Computed values

formula & symmetry & functional & result \\
\hline
AlPTe$_{3}$Se & P1, #1 & r²SCAN & cell volume 194.2 Å³; number of atoms in the cell 6 \\
Cs$_{2}$MnBrCl$_{4}$ & P4/mmm, #123 & r2SCAN+U+rVV10 & cell volume 272.6 Å³; number of formula units Z 1 \\
Cu$_{2}$InAlO$_{4}$ & C2/m, #12 & PBEsol & cell volume 188.8 Å³; number of formula units Z 2 \\
CsCl-type PdIn & - & WC & cell volume 34.50 Å³; number of formula units Z 1 \\